Calculations on stibioclaudetite (SbAsO$_{3}$) (space group P2$_{1}$/c, No. 14) with r²SCAN+rVV10 yield a conventional cell volume of 317.2 Å³, a number of formula units Z of 4 and a volume per atom of 15.86 Å³.

With r2SCAN, we obtain for HfSnO4 (space group P-4m2) a conventional cell volume of 67.06 Å³ and a number of atoms in the cell of 6.

With PBE, we obtain for NaAg (space group Fd-3m) a conventional cell volume (16 atoms) of 349.2 Å³.

With r2SCAN, we obtain for TiTa$_{2}$Mn (space group P4/mmm, No. 123) a conventional cell volume (4 atoms) of 63.14 Å³.

Calculations on Ta$_{3}$Se$_{8}$ (space group R$\bar{3}$, No. 148) with MACE-MPA-0 (machine-learned potential) yield a conventional cell volume (hexagonal axes, Z = 3) of 819.7 Å³.

With r²SCAN+SOC, we obtain for HfTaW$_{2}$Si$_{2}$ (space group Fmm2, No. 42) a conventional cell volume of 374.5 Å³ and a number of atoms in the cell of 24.

Calculations on RbMgHF$_{2}$ (space group P6$_{3}$/mmc, No. 194) with r²SCAN+rVV10 yield a conventional cell volume (Z = 6) of 412.5 Å³ and a volume per atom of 13.75 Å³.

With LDA, we obtain for CaPdO2 (space group P4/mmm) a conventional cell volume of 48.27 Å³ and a number of atoms in the cell of 4.

With MS0, we obtain for Y$_{2}$AuO$_{2}$ (space group I4/mmm, No. 139) a conventional cell volume (Z = 2) of 178.0 Å³.

With HSE06, we obtain for K2NaTa3O9 (space group P-3m1) a conventional cell volume (15 atoms) of 187.9 Å³ and a volume per atom of 12.52 Å³.

Calculations on Cd$_{2}$ZnS$_{3}$ (space group P6$_{3}$mc, No. 186) with PBEsol yield a conventional cell volume (12 atoms) of 273.7 Å³.

With rVV10, we obtain for ICl (space group P2$_{1}$/c, No. 14) a conventional cell volume (Z = 8) of 533.4 Å³ and a volume per atom of 33.34 Å³.